First-principles data

r2SCAN predicts that PmZn3P3 (#194) has a unit-cell volume of 278.0 Å³, a number of formula units Z of 2 and a volume per atom of 19.86 Å³.